Simulation summary

When EuScAs [I4/mmm] is calculated with r2SCAN meta-GGA, the energy above hull is 0.0 meV/atom, the cohesive energy is 4.20 eV/atom, the states at Fermi level is 0.55 per eV per atom, the unenhanced Sommerfeld coefficient is 3.87 mJ/(mol K²) and the density is 6.13 g/cm³.
We ran r2SCAN meta-GGA on PbTi2O6 [C2/m] and found that its isochoric heat capacity (50 K) is 24.3 J/(mol K), its isochoric heat capacity (100 K) is 67.5 J/(mol K), its isochoric heat capacity (200 K) is 135.0 J/(mol K), its isochoric heat capacity (298 K) is 171.0 J/(mol K), its isochoric heat capacity (600 K) is 207.9 J/(mol K) and its isochoric heat capacity (1000 K) is 217.8 J/(mol K).
We ran r2SCAN meta-GGA on tetragonal Au8Ag4Ba [I4/mmm, no. 139] and found that its energy above hull is 58 meV/atom, its cohesive energy is 3.35 eV/atom, its states at Fermi level is 0.20 per eV per atom, its unenhanced Sommerfeld coefficient is 6.1 mJ/(mol K²), its density is 13.92 g/cm³ and its formation energy with spin-orbit coupling is -0.192 eV/atom.
When monoclinic TaAgCa2O6 [P2_1/m, no. 11] is calculated with a learned potential, harmonic, on a structure that the potential relaxed and DFT didn't, the ratio of the lowest phonon gap's upper edge to its lower (1 if there is no gap) by a learned potential is 1.09, the zero-point energy by a learned potential is 63.3 meV per atom and the vibrational entropy at 298 K by a learned potential is 204 J/(mol K).
We ran PBEsol+DMFT on MoNi3 [Pmmn] and found that its electronic heat capacity coefficient γ is 10.228 mJ/(mol K²).
We ran r2SCAN meta-GGA on orthorhombic Ga4Pd2Sr [Pnma, no. 62] and found that its energy above hull is 32 meV/atom, its cohesive energy is 3.68 eV/atom, its states at Fermi level is 0.30 per eV per atom, its unenhanced Sommerfeld coefficient is 4.97 mJ/(mol K²) and its density is 7.20 g/cm³.
When monoclinic Cu2Ge(PO4)2(OH)2·4H2O [P2_1/c, no. 14] is calculated with r2SCAN meta-GGA, the vibrational entropy (50 K) is 26 J/(mol K), the vibrational entropy (100 K) is 96 J/(mol K), the vibrational entropy (200 K) is 255 J/(mol K), the vibrational entropy (298 K) is 397 J/(mol K), the vibrational entropy (600 K) is 728 J/(mol K) and the vibrational entropy (1000 K) is 1024 J/(mol K).
When orthorhombic SnPdLaGe [Cmcm, no. 63] is calculated with r2SCAN meta-GGA, the energy above hull is 17 meV/atom, the cohesive energy is 4.64 eV/atom, the states at Fermi level is 0.38 per eV per atom, the unenhanced Sommerfeld coefficient is 3.56 mJ/(mol K²), the density is 7.72 g/cm³ and the formation energy with spin-orbit coupling is -0.852 eV/atom.
We ran r2SCAN meta-GGA on amorphous tantalum-copper-nitrogen (51 at.% Ta, 27 at.% Cu and 22 at.% N) (remark: a learned potential made the glass) and found that its vibrational entropy at 300 K is 3.76 k_B per atom and its zero-point energy is 42.1 meV/atom.
When orthorhombic bismuth indate (BiInO3) [Pna2_1, no. 33] is calculated with r²SCAN, quasi-harmonic to first order, at constant pressure, with the electrons' part, if any, the heat capacity at constant pressure at 300 K by r2SCAN is 106.0 J/(mol K).
We ran r²SCAN+rVV10 on amorphous Si53B36Zr11 oxide (remark: a learned potential made the glass; the cells have voids) and found that its vibrational entropy at 300 K is 1.74 k_B per atom and its zero-point energy is 109 meV/atom.
When monoclinic FeSbTe [P2_1/c, no. 14] is calculated with r2SCAN meta-GGA, the isochoric heat capacity (50 K) is 21.3 J/(mol K), the isochoric heat capacity (100 K) is 48.3 J/(mol K), the isochoric heat capacity (200 K) is 66.0 J/(mol K), the isochoric heat capacity (298 K) is 70.8 J/(mol K), the isochoric heat capacity (600 K) is 73.8 J/(mol K) and the isochoric heat capacity (1000 K) is 74.4 J/(mol K).
When monoclinic C2H3K2O5P [P2_1/c, no. 14] is calculated with r²SCAN+rVV10, the vibrational entropy (50 K) is 22 J/(mol K), the vibrational entropy (100 K) is 70 J/(mol K), the vibrational entropy (200 K) is 153 J/(mol K), the vibrational entropy (298 K) is 217 J/(mol K), the vibrational entropy (600 K) is 364 J/(mol K) and the vibrational entropy (1000 K) is 499 J/(mol K).
We ran PBEsol+DMFT on the (100) surface of Rh4CoNi5 [C2/m] (6.4 Å film) and found that its electronic heat capacity coefficient γ is 152.4 mJ/(mol K²).
When monoclinic Ca5Si4 [C2/m, no. 12] is calculated with r2SCAN meta-GGA, the energy above hull is 32 meV/atom, the cohesive energy is 3.79 eV/atom, the states at Fermi level is 0.34 per eV per atom, the unenhanced Sommerfeld coefficient is 7.20 mJ/(mol K²) and the density is 2.31 g/cm³.
We ran r2SCAN meta-GGA on rhombohedral Pd3Sr2Sb [R-3m, no. 166] and found that its energy above hull is 74 meV/atom, its cohesive energy is 3.84 eV/atom, its states at Fermi level is 0.37 per eV per atom, its unenhanced Sommerfeld coefficient is 5.22 mJ/(mol K²), its density is 7.78 g/cm³ and its formation energy with spin-orbit coupling is -0.757 eV/atom.